Computed values

monoclinic Pb1 Se2 Zn1 [Cm] by r2SCAN+rVV10 → cell volume 222.0 Å³, number of formula units Z 2